DFT results

BEEF-vdW gives Cs2AuCl [Cmcm] (remark: doubtful: it relaxed to a cell whose proportions differ from the given one's by over 8%) a unit cell volume (16 atoms) of 755.7 Å³.
r2SCAN meta-GGA predicts that AuZnGa [F-43m] has a unit cell volume (12 atoms) of 220.2 Å³ and a volume per atom of 18.35 Å³.